When Nb8In (space group I4/mmm) is calculated with PET-OMAD-S (machine-learned potential), the unit cell volume is 324.3 Å³ and the number of formula units Z is 2.

We ran PET-OMat-S (machine-learned potential) on monoclinic ordered Sn₀.₂₅Si₀.₇₅O₂ (space group C2/m, monoclinic) and found that its unit cell volume is 217.5 Å³ and its number of atoms in the cell is 24.

When tetragonal Pt₂Rh₄Y₂B (space group I4/mmm, tetragonal) is calculated with r²SCAN, the unit cell volume (Z = 2) is 278.1 Å³ and the volume per atom is 15.45 Å³.

When monoclinic CH₈AsN₃O₄ (space group P2₁/c, monoclinic) is calculated with HSE06+D3, the volume of the conventional unit cell is 629.2 Å³ and the number of atoms in the cell is 68.

We ran SevenNet-0+D3(BJ) (machine-learned potential) on HgIn2S4 (space group I-4) and found that its conventional cell volume is 356.9 Å³ and its number of atoms in the cell is 14.

We ran HSE06 on Zr3CuP (space group Cmcm) and found that its unit cell volume is 391.6 Å³ and its number of formula units Z is 4.

When tetragonal NiAuIrTa (space group I4̄m2, tetragonal) is calculated with r²SCAN, the unit-cell volume (Z = 2) is 117.5 Å³.

When tetragonal Bi₃O₄Cl (space group P4/mmm, tetragonal) is calculated with r2SCAN+rVV10, the unit cell volume is 137.4 Å³, the number of atoms in the cell is 8 and the volume per atom is 17.18 Å³.

When monoclinic W₂NbTaO₈ (space group Pm, monoclinic) is calculated with r²SCAN, the volume of the unit cell is 136.6 Å³ and the number of atoms in the cell is 12.

When Nb3SiO6F6 (space group Im-3m) is calculated with r²SCAN, the conventional cell volume is 455.4 Å³ and the number of formula units Z is 2.

We ran r2SCAN+rVV10 on RbAlThS4 (space group P21/m) and found that its volume of the unit cell is 370.2 Å³ and its number of formula units Z is 2.

We ran GGA-PBEsol on tetragonal CdPb₃S₄ (space group I4/mmm, tetragonal) and found that its conventional cell volume is 776.6 Å³, its number of formula units Z is 4 and its volume per atom is 24.27 Å³.